Ni5RhGa2 [Pbam]; r2SCAN with spin–orbit coupling; spin magnetisation 0.30 T
YScMgCo [P4mm]; r2SCAN with spin–orbit coupling; spin magnetisation 0.14 T
Hf-Mo-Fe compound Hf6MoFe5 [#65]; r2SCAN with spin–orbit coupling; spin magnetisation 0.12 T
indium protactinium vanadium oxide InPaV2O8 [#82]; r2SCAN with spin–orbit coupling; spin magnetisation 0.17 T
Ni-Rh-Cu-Ga compound NiRh4CuGa2 [#123]; r2SCAN with spin–orbit coupling; spin magnetisation 0.27 T
Hf-Co-Al compound HfCo4Al [#216]; r2SCAN with spin–orbit coupling; spin magnetisation 0.80 T
Rb2Cu2CrS4 [P42/mcm]; r2SCAN with spin–orbit coupling; spin magnetisation 0.11 T
MnNi14Sb [P4/mmm]; r2SCAN with spin–orbit coupling; spin magnetisation 0.79 T
CaEuH2I2 [#99]; r2SCAN with spin–orbit coupling; spin magnetisation 0.56 T
Mo-Ni-Pt compound MoNi4Pt3 [#71]; r2SCAN with spin–orbit coupling; spin magnetisation 0.34 T
WMnIr6 [P4/mmm]; r2SCAN with spin–orbit coupling; spin magnetisation 0.36 T
Fe-Zn-Ga compound Fe5Zn2Ga [#139]; r2SCAN with spin–orbit coupling; spin magnetisation 1.50 T
Cr-Ni-Zn compound CrNi6Zn [#123]; r2SCAN with spin–orbit coupling; spin magnetisation 0.08 T
strontium chromium tin oxide Sr2CrSnO6 [#12]; r2SCAN with spin–orbit coupling; spin magnetisation 0.19 T
Fe-Co-Ga compound Fe4CoGa [#123]; r2SCAN with spin–orbit coupling; spin magnetisation 2.00 T
Ni-Ga-Sn compound Ni12GaSn3 [#123]; r2SCAN with spin–orbit coupling; spin magnetisation 0.09 T